compound; space group; method; result
tungsten ditelluride; P6_3/mmc; HSE06+D3; "unit cell volume 138.1 Å³; number of atoms in the cell 6"
Cd5OS4; I-4m2; DFT-LDA; "unit cell volume 439.5 Å³; number of atoms in the cell 20"
In2SbAl2As5; R3m; DFT (PBEsol); "cell volume (hexagonal axes) 808.3 Å³; number of atoms in the cell 30; volume per atom 26.94 Å³"
Pt3Ba2; P-3m1; DFT (r2SCAN); "volume of the conventional unit cell 172.7 Å³; number of formula units Z 1; volume per atom 34.53 Å³"
scheelite-type ZnSrF4; -; vdW-DF2; unit cell volume (24 atoms) 371.2 Å³
SnHfTa2S8; P2/m; HSE06+D3(BJ); "unit cell volume 240.4 Å³; number of atoms in the cell 12"
tetragonal palladium sulfide; -; r2SCAN+rVV10; "unit cell volume 274.9 Å³; number of atoms in the cell 16"
InPd3Ba2; R-3m; DFT (r2SCAN); cell volume (hexagonal axes, 18 atoms) 426.2 Å³
Zn3Sr2Ge; Pmm2; DFT (PBEsol); cell volume (Z = 1) 145.3 Å³
TaMg3ON3; R3m; DFT (r2SCAN); "unit cell volume (hexagonal axes, 24 atoms) 239.5 Å³; volume per atom 9.980 Å³"
SrH2F4; Fddd; hybrid DFT (HSE06); "volume of the conventional unit cell (Z = 8) 706.0 Å³; volume per atom 12.61 Å³"
TiCoSi; Pnma; DFT (PBEsol); "volume of the unit cell 152.3 Å³; number of formula units Z 4"
AlLuN2; P4/mmm; DFT (PBEsol); cell volume V (4 atoms) 44.45 Å³
InNi4BaO7; F-43m; DFT (PBEsol); "conventional cell volume 651.2 Å³; number of formula units Z 4"
Ni2Fe; Cmcm; MACE-MPA-0 (machine-learned potential); "cell volume V 135.6 Å³; number of formula units Z 4; volume per atom 11.30 Å³"
L12 Au3Pd; Pm-3m; LAK; unit-cell volume (4 atoms) 73.56 Å³